Computed values

trigonal BiTeI (bismuth telluride iodide) (No. 156)
functional: vdW-DF2
unit-cell volume: 130.7 Å³
number of formula units Z: 1

A15 AlMo$_{3}$
functional: BLYP
unit-cell volume (Z = 2): 127.4 Å³

tetragonal Bi$_{3}$S$_{3}$Te$_{2}$ (No. 139)
functional: rVV10
unit-cell volume (Z = 4): 905.9 Å³

orthorhombic Zn$_{2}$Ni$_{3}$CdMg$_{2}$ (No. 71)
functional: r2SCAN meta-GGA
unit-cell volume: 222.3 Å³
number of atoms in the cell: 16

cubic Al$_{2}$Ti$_{6}$C (No. 225)
functional: r2SCAN meta-GGA
unit-cell volume: 556.9 Å³
number of formula units Z: 4

triclinic C$_{13}$H$_{15}$N$_{3}$O$_{8}$ (No. 2)
functional: r2SCAN+rVV10
unit-cell volume (78 atoms): 692.6 Å³

tetragonal Sc$_{4}$AsS$_{3}$ (No. 139)
functional: PET-OMAD-S (machine-learned potential)
unit-cell volume (16 atoms): 284.3 Å³

tetragonal NbAlSr$_{3}$O$_{7}$ (No. 107)
functional: GGA-PBEsol
unit-cell volume: 311.3 Å³
number of atoms in the cell: 24
volume per atom: 12.97 Å³

Pd2TiIn (Fm-3m)
functional: B3LYP
unit-cell volume (16 atoms): 274.7 Å³
volume per atom: 17.17 Å³

monoclinic In$_{3}$Sc$_{6}$CdMg$_{2}$ (No. 12)
functional: HISS
unit-cell volume: 536.2 Å³
number of atoms in the cell: 24
volume per atom: 22.34 Å³

Au8S (F-43m)
functional: GGA-PBEsol
unit-cell volume: 698.9 Å³
number of atoms in the cell: 36

tetragonal BeGeN$_{2}$ (No. 122)
functional: MS0
unit-cell volume (16 atoms): 145.6 Å³

columbite calcium metaniobate
functional: r2SCAN meta-GGA
unit-cell volume (36 atoms): 452.9 Å³

orthorhombic Mo$_{3}$WTa$_{4}$ (No. 47)
functional: r2SCAN meta-GGA
unit-cell volume: 133.4 Å³
number of formula units Z: 1
volume per atom: 16.67 Å³

monoclinic TlNaKRbF$_{6}$ (No. 14)
functional: r2SCAN meta-GGA
unit-cell volume: 682.4 Å³
number of formula units Z: 4

tetragonal ZnMgCs$_{2}$P$_{2}$ (No. 115)
functional: r2SCAN meta-GGA
unit-cell volume: 168.3 Å³
number of formula units Z: 1
volume per atom: 28.05 Å³